Rh3CsO6 [P41]
functional: r2SCAN
bulk modulus: 104 GPa

GaSb3SeTe5 [Pm]
functional: r2SCAN+rVV10
lowest optical phonon at the zone centre (negative if imaginary): 18.20 cm⁻¹

IrBaNa [R-3m]
functional: r2SCAN
mean Bader basin volume (Na): 54.1 Å³
mean Bader basin volume (Ba): 38.7 Å³
mean Bader basin volume (Ir): 26.7 Å³

ScRh on AlGaAs2(001)
functional: r2SCAN
interface energy: 0.50 J/m²

Sr2TiO9P2 [Cc], T = 300 K
functional: r2SCAN
lattice thermal conductivity (a): 2.4 W/(m K)
lattice thermal conductivity (b): 1.6 W/(m K)
lattice thermal conductivity (c): 2.3 W/(m K)

BiGaTe [Cm], O on Te's site, site 2a at 0.78 0 0.21, in the growth that favours it most
functional: r2SCAN+rVV10 with HSE06 band edges
formation energy with Fermi level in mid gap: 1.40 eV

InPdY2 [P4/mmm]
functional: r2SCAN
field gradient Vzz (Y): 0.17 ×10²¹ V/m²
field gradient's asymmetry (Y): 0.00
field gradient Vzz (Pd): 1.53 ×10²¹ V/m²
field gradient's asymmetry (Pd): 0.00
quadrupole coupling size (Pd): 24.4 MHz
highest NQR line (Pd): 7.32 MHz

TlAlK2Te4 [I-42m]
functional: BEEF-vdW
lowest optical phonon at the zone centre (negative if imaginary): 41.07 cm⁻¹

Li3Ce2PuS6 [C2/m]
functional: HSE06
calculated band gap: 2.32 eV

amorphous Fe65P18Zr12Co5
functional: r2SCAN
remark: a learned potential made the glass; this method failed its lab check
vibrational thermal conductivity at 300 K: 0.73 W/(m K)

B2 ScRu [Pm-3m]
functional: G0W0 from r2SCAN
lifetime of electrons at 2 eV by G0W0: 9.7 fs
inelastic mean free path of electrons at 2 eV by G0W0: 4.4 nm
inelastic mean free path of electrons at 5 eV by G0W0: 1.1 nm
lifetime of holes at 2 eV by G0W0: 3.1 fs
inelastic mean free path of holes at 2 eV by G0W0: 0.9 nm

PtSe2 [R-3m]
functional: r2SCAN with spin–orbit coupling
remark: The undoped crystal's own electrons and holes change the coefficient by 10 μV/K or more up to 10¹⁹ per cm³ at 300 K, up to 10²⁰ at 600 K and up to 10²⁰ at 900 K, and the second set's often at heavier doping and lower temperature too. Those values, of which some even have their sign reversed, hang on the gap, and on giving electrons and holes the same relaxation time. r2SCAN usually makes a gap too narrow. HSE06 gives these bands a gap of 0.46 eV
undoped conductivity over relaxation time (a, 300 K): 0.098 ×10¹⁸ per Ω m s
undoped conductivity over relaxation time (a, 600 K): 2.0 ×10¹⁸ per Ω m s
undoped conductivity over relaxation time (a, 900 K): 6.8 ×10¹⁸ per Ω m s
undoped conductivity over relaxation time (c, 300 K): 0.16 ×10¹⁸ per Ω m s
undoped conductivity over relaxation time (c, 600 K): 2.5 ×10¹⁸ per Ω m s
undoped conductivity over relaxation time (c, 900 K): 7.4 ×10¹⁸ per Ω m s

MoLa6O12 [R-3], (21-34) slab, top layer 2 O, then La6MoO8, from the bulk band edges
functional: r2SCAN
surface electron affinity: 2.29 eV

Mn3As [Cmcm]
functional: r2SCAN
net magnetic moment: 0.00 μB/atom

Mn2Yb5O12 [C2/m]
functional: r2SCAN+U
density: 8.52 g/cm³

gamma-Ag3SI
functional: r2SCAN
highest phonon frequency: 263 cm-1
highest longitudinal phonon frequency at gamma: 262 cm-1